Computed values

crystal	symmetry	theory	CIELAB lightness	a* coordinate in CIELAB color space	b* value	metric chroma C*_ab
PtCu₂Au₈	C2/m	r²SCAN	81	1	6	6
Ni₁₂GeSb₃	P4/mmm	r²SCAN	82	1	11	11
Sc₅PtCu₄	P4/mmm	r²SCAN	70	8	18	20
Pd₆Sn₂Se	P-62m	r²SCAN	79	-1	5	5
Sn₄TeSe₄	I4/m	r2SCAN+rVV10	78	-5	-2	5
TiCu₅Ga₂	P4/mmm	r²SCAN	75	-1	-5	5
Sc₄MgGa₃	R-3m	r²SCAN	81	1	-1	1
Ba2Pd4GaSn3	P-4m2	r²SCAN	84	-4	22	22
Fe₉Co₇	Pm-3m	r²SCAN	77	2	0.00	2
Sr7Sn3O2	Cmmm	r²SCAN	67	-2	5	5
Pd₂CuZn	P4/mmm	r²SCAN	81	1	5	5
Ni2Zn5	P4/mbm	r²SCAN	75	-4	-5	6
HfCo₂Ga₃	P6/mmm	r²SCAN	73	5	4	7
Sc4Cu2AgAl	R-3m	r²SCAN	72	2	0.00	3
MgIrSn₄	I4/mcm	r²SCAN	82	1	2	2
CoPdIn₂	P4/mmm	r²SCAN	73	-1	0.00	1
Y2C	P63/mmc	r²SCAN	67	-1	-1	1
Sr₂PtZn₃Ge₄	P-4m2	r²SCAN	73	5	-7	8
SrCu₂Sb₂	I4/mmm	r²SCAN	75	-1	2	2
AuSn₃P	P2₁/m	r2SCAN+rVV10	81	2	1	3
CuInTiSe₃	Cmcm	r²SCAN	71	0.00	8	8
La2NiCuZn4	Amm2	r²SCAN	82	-3	2	4
TaNb₂W₂Mo₄	C2/m	r²SCAN	81	2	0.00	2
UNpFeIr	F-43m	r²SCAN	83	1	1	1
YHf₅	P-62m	r²SCAN	79	1	-1	2
Mn₂Ni₃P	R-3m	r²SCAN	80	-4	4	5
Hf₂Zr₃Rh₃	Immm	r²SCAN	79	1	9	10
SrZnSi	P-6m2	r²SCAN	74	-3	25	25
HfCoCuIn	F-43m	r²SCAN	72	4	-1	5
Y₃Pt₈Au	R3m	r²SCAN	80	-4	-1	4
Ir₂WAl	P4/mmm	r²SCAN	80	-4	-1	4
Sr₂PdAu₄Ge₃	P-4m2	r²SCAN	78	0.00	-4	4